SrMg2Ga (Cmcm) was studied in r2SCAN, where its main component V_zz of the EFG tensor at Sr equals 5.30 ×10²¹ V/m², its asymmetry parameter of the electric field gradient at Sr equals 0.70, its magnitude of the Sr quadrupole coupling constant equals 39.1 MHz, its highest pure quadrupole resonance frequency of strontium equals 6.25 MHz, its main component V_zz of the EFG tensor at Mg equals 0.61 ×10²¹ V/m² and its asymmetry parameter of the electric field gradient at Mg equals 0.21.
Within r2SCAN+rVV10, monoclinic LiAgGaBr5 (C2/c, no. 15) is found to have a main component V_zz of the EFG tensor at Li of -0.16 ×10²¹ V/m², an asymmetry parameter of the electric field gradient at Li of 0.67, a magnitude of the Li quadrupole coupling constant of 0.155 MHz, a highest pure quadrupole resonance frequency of lithium of 0.083 MHz, a main component V_zz of the EFG tensor at Ag of -10.6 ×10²¹ V/m² and an asymmetry parameter of the electric field gradient at Ag of 0.81.
Within r2SCAN+U, monoclinic KNaV4O9·2H2O (C2/c, no. 15) is found to have a main component V_zz of the EFG tensor at K of -1.09 ×10²¹ V/m², an asymmetry parameter of the electric field gradient at K of 0.56, a magnitude of the K quadrupole coupling constant of 1.59 MHz, a highest pure quadrupole resonance frequency of potassium of 0.834 MHz, a main component V_zz of the EFG tensor at Na of 1.36 ×10²¹ V/m² and an asymmetry parameter of the electric field gradient at Na of 0.15.
Within r2SCAN+rVV10, hexagonal InGaSe3 (P6_1, no. 169) is found to have a main component V_zz of the EFG tensor at In of -5.02 ×10²¹ V/m², an asymmetry parameter of the electric field gradient at In of 0.95, a magnitude of the In quadrupole coupling constant of 93.7 MHz, a highest pure quadrupole resonance frequency of indium of 14.4 MHz, a main component V_zz of the EFG tensor at Ga of 2.64 ×10²¹ V/m² and an asymmetry parameter of the electric field gradient at Ga of 1.